r²SCAN predicts that Mg2NiRh (No. 123) has a K_0 of 114 GPa. r²SCAN predicts that VPt9Zn2 (P4/mmm) has a K_0 of 243 GPa. vdW-DF2 gives Rb2YScS4 (P2/m) a K_0 of 45 GPa. r²SCAN predicts that kotulskite (PdTe) (P63/mmc) has a K_0 of 105 GPa.